Computed values

## Cd₃HgS₂Se₂ (Pmm2), +1.5% (100) biaxial strain
GGA-PBEsol results
strain energy Es: 2.876 meV atom⁻¹
mean biaxial stress (tension positive): 1.248 GPa